| Crystal | Symmetry | Case | Method | Remark | Result |
|---|---|---|---|---|---|
| Cu2PtAl3 | P4/mmm, #123 | - | DFT-r2SCAN | - | bulk modulus 152 GPa |
| BaAg2GeTe3S | P1, #1 | - | r2SCAN+rVV10 | - | electrons per atom (filled shells, Ag 4d) 9.9; band centre from the valence band top (filled shells, Ag 4d) -4.32 eV; electrons per atom (filled shells, Ba 5p) 6.0; band centre from the valence band top (filled shells, Ba 5p) -13.82 eV; electrons per atom (filled shells, Ge 4s) 1.4; band centre from the valence band top (filled shells, Ge 4s) -10.09 eV |
| Sc2NiIrIn4 | Amm2, #38 | - | DFT-r2SCAN | - | electrons per atom (filled shells, In 5s) 1.1; band centre from the Fermi level (filled shells, In 5s) -6.21 eV; electrons per atom (filled shells, In 5p) 2.4; band centre from the Fermi level (filled shells, In 5p) -3.22 eV |
| HfRuCoAl | F-43m, #216 | - | DFT-PBEsol | without LO-TO splitting | top optical phonon 298 cm⁻¹ |
| TiSi2C3 | Imm2, #44 | - | DFT-r2SCAN | doubtful | hole mass (harmonic mean over directions) 1.374 m_e |
| BaRh3Ga2 | P6/mmm | - | DFT-r2SCAN | - | redness a* less yellowness b* -7.1 |
| Rb2CaH4 | I4/mmm, #139 | electron transport | r2SCAN + SOC | - | Seebeck coefficient at 300 K (doping 1e+18 per cm³) -610 μV/K; Seebeck coefficient at 300 K (doping 1e+19 per cm³) -412 μV/K; Seebeck coefficient at 300 K (doping 1e+20 per cm³) -214 μV/K; Seebeck coefficient at 300 K (doping 1e+21 per cm³) -50 μV/K |
| TiSn3S8 | P3m1 | As substituting for S (site 6 of 8), 1 in 24 | optB86b-vdW | doubtful: the moment doesn't fit the electron count, so bands are partly filled on this k-mesh | net spin moment of the cell 0.709 μB; largest spin moment on one atom 0.137 μB |
| BaLaBiFeO6 | Cm | - | r2SCAN+U | - | log moment slope with log volume 0.11; hydrostatic bulk modulus 139 GPa |
| amorphous In12Te71S11Se6 | - | - | r2SCAN+rVV10 | a learned potential made the glass; the alloy has partly unmixed; this method failed its lab check; its conductivities tend to be low | Allen-Feldman thermal conductivity (600 K) 0.146 W/(m K) |
| La2SnP | Cmcm | - | r2SCAN+rVV10 | - | states at the Fermi level per eV per atom of its element (La 5d) 0.70; states at the Fermi level per eV per atom of its element (La 4f) 0.042; states at the Fermi level per eV per atom of its element (Sn 5s) 0.004; states at the Fermi level per eV per atom of its element (Sn 5p) 0.31; states at the Fermi level per eV per atom of its element (P 3p) 0.038 |
| orthorhombic NiGe(011)/rhombohedral MgPSe3(0001) contact | - | - | r2SCAN+rVV10 with HSE06 band edges | this method failed a lab check: a barrier's change between two metals on one substrate | electron barrier 0.77 eV; hole barrier 2.23 eV |
| PtAu2Zn | P4mm, #99 | - | DFT-PBEsol | - | bulk modulus 182 GPa |
| CrIn2SbO8 | Cmmm | - | r2SCAN-L | - | net moment 0.08 μB per atom |
| CuAl2AsSe2 | I-4m2 | Sb substituting for Se, 1 in 10 | DFT (LDA) | - | net spin moment of the cell 0.941 μB; largest spin moment on one atom 0.337 μB |
| BiAsO4 (bismuth arsenate) | I41/a, #88 | - | DFT-r2SCAN | - | calculated least direct gap 3.65 eV |
| Zr3AlN | Cmcm | at 300 K | DFT-r2SCAN | - | frequency below which heat is carried (50%) 85 cm-1; frequency below which heat is carried (90%) 167 cm-1 |
| Ba3AlSn2O9 | P-3m1, #164 | - | DFT-r2SCAN | - | mean Bader basin volume (Ba) 20.9 Å³; mean Bader basin volume (Al) 3.4 Å³; mean Bader basin volume (Sn) 9.5 Å³; mean Bader basin volume (O) 12.9 Å³ |
| ordered Cs0.5Na0.5MgSb | P4mm, #99 | - | DFT-PBEsol | without LO-TO splitting | top optical phonon 267 cm⁻¹ |
| Ti2Ir2In | P4/mbm, #127 | - | DFT-r2SCAN | - | plasma frequency 3.74 eV; rms Fermi velocity 3.58 ×10⁵ m/s; resistivity times mean free path 13.7 ×10⁻¹⁶ Ω m²; lowest plasma frequency 3.20 eV; highest plasma frequency 3.98 eV; resistivity times mean free path along best axis 12.5 ×10⁻¹⁶ Ω m² |
| Zr7Pd3 | P63mc, #186 | - | DFT-r2SCAN | - | nearest neighbours (Zr–Pd) 2.70 Å |
| ScSi (scandium monosilicide) | Pnma, #62 | - | DFT-r2SCAN | - | mean energy of a set of vacancies 2.13 eV |
| BaZrSi3O9 | P-6c2 | - | DFT-r2SCAN | - | calculated band gap 5.38 eV |
| LiZnCl3 | R-3, #148 | - | r2SCAN+U, scaled to measurement | - | energy of Mn²⁺'s emission from r2SCAN+U 1.96 eV |